Q: What does DFT-r2SCAN give for the (0 0 1) GdFe₂Si₂ surface in I4/mmm (half a layer of Gd termination above Si)?
A: The work function is 2.36 eV.

Q: What does DFT-r2SCAN give for CrFeIr₂ in Pmmm (+3% biaxial strain parallel to (001), zero out-of-plane strain)?
A: The net moment is 1.51 μB/atom.

Task: estimate the PET-OMat-S (machine-learned potential) result for Ni₃PdRu₄Bi₈ in P-3m1.
Answer: volume 20.9 Å³/atom

Q: What does DFT-r2SCAN give for La₃CuGa₁₀ in Pmmm?
A: The colour CIELAB (L*) is 80, the colour CIELAB (a*) is 1, the colour CIELAB (b*) is 0.00 and the colour CIELAB (C*) is 1.

Q: What does DFT-PBEsol give for NaTlCu2Te2 in P-3m1?
A: The lowest optical phonon at the zone centre (negative if imaginary) is 38.21 cm⁻¹.

Task: estimate the DFT-PBEsol result for LaTiN₂ in R-3m.
Answer: elastic Debye temperature 579.7 K

Q: What does DFT-r2SCAN give for CoRh₄ZnGa₂ in P4/mmm?
A: The field gradient Vzz (Zn) is -0.10 ×10²¹ V/m², the field gradient's asymmetry (Zn) is 0.00, the quadrupole coupling size (Zn) is 0.304 MHz and the highest NQR line (Zn) is 0.091 MHz.

Task: estimate the DFT-r2SCAN result for Y3Pd4P4 in Immm.
Answer: mean Bader charge (Y) 1.77 e, mean Bader charge (Pd) -0.35 e and mean Bader charge (P) -0.98 e